Computed values

At the DFT-LDA level, CO₂ (space group Pbcn, no. 60) shows a volume of the conventional unit cell of 147.8 Å³ and a number of formula units Z of 4. According to r2SCAN meta-GGA, ZrSiSe (space group P4/nmm, no. 129) has a cell volume V of 113.5 Å³ and a number of atoms in the cell of 6.